Computed values

We ran r²SCAN with spin-orbit coupling on BiTeI (P3m1) and found that its VBM spin splitting (r2SCAN) is 213 meV, its CBM spin splitting (r2SCAN) is 291 meV, its linear-in-k spin-splitting parameter of the conduction band edge from r²SCAN is 3.15 eV Å, its proportion of Rashba-type spin texture at the CB edge calculated with r²SCAN is 100 % and its single-axis share of the spin texture at the conduction band minimum in r²SCAN is 50 %.